DFT results

## ThH2S (space group Pmmn)
r²SCAN results
H NQCC (absolute value): 0.034 MHz
highest zero-field quadrupole resonance frequency of the H nuclei: 0.027 MHz
V_zz at the S nucleus: 1.03 ×10²¹ V/m²
EFG asymmetry parameter η at the S site: 0.33
S NQCC (absolute value): 1.72 MHz
highest zero-field quadrupole resonance frequency of the S nuclei: 0.876 MHz

## Ta2Co2In (space group P4/mbm)
r²SCAN results
5p-projected electron count per In site in the occupied bands: 2.5
In 5p-band center vs. E_F (occupied states): -3.82 eV

## TaNb2Pt3 (space group Pmma)
r²SCAN results
mean Ta Bader volume: 13.2 Å³
mean Nb Bader volume: 13.2 Å³
mean Pt Bader volume: 19.1 Å³

## Ca2LaMoO6 (space group P2_1/c)
HSE06 results
calculated smallest direct band-gap energy E_g,dir: 1.63 eV

## SrSn (111) [Cmcm]/CdZnTe2 (100) [P-4m2] [zincblende (110)] interface
r²SCAN+rVV10 with HSE06 band edges results
remark: this method failed a lab check: a barrier's change between two metals on one substrate
φ_Bn: 0.97 eV
φ_Bp: 0.56 eV

## Cu3ScO6 (space group Cmmm)
r²SCAN+U results
net magnetization: 0.0 μB per atom

## CuCd2NpO6 (space group C2/m)
r²SCAN results
volume per atom: 13 Å^3/atom

## YRhSi (space group P4/nmm)
r²SCAN results
net magnetization: 0.1 μB per atom

## SrPd2P2 (space group I4/mmm)
r²SCAN+rVV10 results
net magnetization: 0.0 μB per atom

## MgBeMn2Al4Mo3O16 (space group P3m1), temperature: 300, mass of: Al, mass: 69.7
Boltzmann equation in r²SCAN, with Al's mass set to 69.7 results
remark: without scattering by spins
r2SCAN Boltzmann-transport lattice thermal conductivity κ_lat at 300 K, averaged over x, y and z, with the mass of one element artificially changed: 13.02 W m-1 K-1
largest principal value of the r2SCAN BTE lattice thermal conductivity tensor at 300 K with the mass of one element artificially altered: 14.37 W m-1 K-1
minimum over directions of the lattice thermal conductivity κ_l at 300 K from r2SCAN Boltzmann transport with mass substitution on one element: 10.33 W m-1 K-1
ratio of κ_ph along the most conductive direction to that along the least conductive at 300 K with one element assigned a different mass (Boltzmann transport, r²SCAN meta-GGA): 1.39
isotopically pure average lattice thermal conductivity at 300 K (r2SCAN, BTE, one element's mass changed): 13.15 W m-1 K-1
a-axis lattice thermal conductivity κ_lat at 300 K with mass substitution on one element (r2SCAN, phonon BTE): 14.37 W m-1 K-1

## La2NiRh3Si4 (space group P-4m2)
r²SCAN results
DOS at the Fermi level: 0.67 per eV per atom

## In2HfF6 (space group C2/m)
r²SCAN+rVV10 results
volume per atom: 18 Å^3/atom